Computed values

Formula  Space group  Method  Result
ZnMnP2O7  P21/c  r2SCAN+U  principal EFG component V_zz at the Zn site 6.91 ×10²¹ V/m²; η of the EFG at Zn 0.12; magnitude of e²qQ/h at the Zn site 20.4 MHz; max. NQR freq. (Zn) 6.09 MHz; principal EFG component V_zz at the Mn site 3.24 ×10²¹ V/m²; η of the EFG at Mn 0.79
tetragonal SbTeY  No. 129  r2SCAN+rVV10  principal EFG component V_zz at the Sb site -42.5 ×10²¹ V/m²; η of the EFG at Sb 0.00; magnitude of e²qQ/h at the Sb site 558 MHz; max. NQR freq. (Sb) 167 MHz; η of the EFG at Te 0.00
NbPt6Cu  P4/mmm  r²SCAN  principal EFG component V_zz at the Nb site -0.55 ×10²¹ V/m²; η of the EFG at Nb 0.00; magnitude of e²qQ/h at the Nb site 4.25 MHz; max. NQR freq. (Nb) 0.708 MHz; principal EFG component V_zz at the Cu site 2.03 ×10²¹ V/m²; η of the EFG at Cu 0.00
orthorhombic PtS2Y4  No. 63  r²SCAN  principal EFG component V_zz at the S site -0.23 ×10²¹ V/m²; η of the EFG at S 0.08; magnitude of e²qQ/h at the S site 0.393 MHz; max. NQR freq. (S) 0.197 MHz